PBEsol+SOC gives CoNi in P4/nmm a magnetic moment of 2.23 μB per formula unit.

r2SCAN+rVV10 gives InNbTe₃ in P1̄ (remark: the magnetic order is undecided) a total magnetic moment per formula unit of 0.01 μB.